Crystal  Symmetry  System  Functional  Result
hexagonal intermetallic Ta2Co3Ru  P63/mmc, no. 194  99Ru Mössbauer resonance  r2SCAN meta-GGA  Ru isomer shift relative to Ru metal 0.24 mm/s; Ru Mössbauer quadrupole coupling constant e²qQ -0.07 mm/s; EFG tensor eigenvalue V_zz for Ru -0.89 ×10²¹ V/m²; Ru-site field-gradient asymmetry parameter 0.75
monoclinic C7H5ClO2Ru  P21/c, no. 14  99Ru Mössbauer resonance  r2SCAN+rVV10  Ru isomer shift relative to Ru metal -0.26 mm/s; Ru Mössbauer quadrupole coupling constant e²qQ 0.89 mm/s; EFG tensor eigenvalue V_zz for Ru 11.5 ×10²¹ V/m²; Ru-site field-gradient asymmetry parameter 0.74
hexagonal intermetallic La5RuSn3  P63/mcm, no. 193  99Ru Mössbauer resonance  r2SCAN meta-GGA  Ru isomer shift relative to Ru metal 0.43 mm/s; Ru Mössbauer quadrupole coupling constant e²qQ -0.07 mm/s; EFG tensor eigenvalue V_zz for Ru -0.88 ×10²¹ V/m²; Ru-site field-gradient asymmetry parameter 0.00
orthorhombic ruthenium aluminum phosphide Ru2AlP  Cmcm, no. 63  99Ru Mössbauer resonance  r2SCAN meta-GGA  Ru isomer shift relative to Ru metal -0.51 mm/s; Ru Mössbauer quadrupole coupling constant e²qQ -0.03 mm/s; EFG tensor eigenvalue V_zz for Ru -0.34 ×10²¹ V/m²; Ru-site field-gradient asymmetry parameter 0.56
orthorhombic cerium ruthenium boride CeRuB2  Pnma, no. 62  99Ru Mössbauer resonance  r2SCAN meta-GGA  Ru isomer shift relative to Ru metal -0.20 mm/s; Ru Mössbauer quadrupole coupling constant e²qQ 0.65 mm/s; EFG tensor eigenvalue V_zz for Ru 8.39 ×10²¹ V/m²; Ru-site field-gradient asymmetry parameter 0.42
monoclinic intermetallic Y8RuAu2  C2/m, no. 12  99Ru Mössbauer resonance  r2SCAN meta-GGA  Ru isomer shift relative to Ru metal 0.09 mm/s; Ru Mössbauer quadrupole coupling constant e²qQ -0.39 mm/s; EFG tensor eigenvalue V_zz for Ru -5.00 ×10²¹ V/m²; Ru-site field-gradient asymmetry parameter 0.25
orthorhombic magnesium ruthenium rhodium arsenide Mg2RuRhAs2  Ibam, no. 72  99Ru Mössbauer resonance  r2SCAN meta-GGA  Ru isomer shift relative to Ru metal -0.55 mm/s; Ru Mössbauer quadrupole coupling constant e²qQ -0.26 mm/s; EFG tensor eigenvalue V_zz for Ru -3.34 ×10²¹ V/m²; Ru-site field-gradient asymmetry parameter 0.12
triclinic potassium ruthenium chloride KRuCl4  P-1, no. 2  99Ru Mössbauer resonance  r2SCAN+rVV10  Ru isomer shift relative to Ru metal -0.62 mm/s; Ru Mössbauer quadrupole coupling constant e²qQ -1.38 mm/s; EFG tensor eigenvalue V_zz for Ru -17.9 ×10²¹ V/m²; Ru-site field-gradient asymmetry parameter 0.08
rhombohedral intermetallic La6RuRh2Pd  R3, no. 146  99Ru Mössbauer resonance  r2SCAN meta-GGA  Ru isomer shift relative to Ru metal 0.29 mm/s; Ru Mössbauer quadrupole coupling constant e²qQ -0.39 mm/s; EFG tensor eigenvalue V_zz for Ru -5.02 ×10²¹ V/m²; Ru-site field-gradient asymmetry parameter 0.00
cubic intermetallic YScRuPd  F-43m, no. 216  99Ru Mössbauer resonance  r2SCAN meta-GGA  Ru isomer shift relative to Ru metal -0.05 mm/s; Ru Mössbauer quadrupole coupling constant e²qQ 0.00 mm/s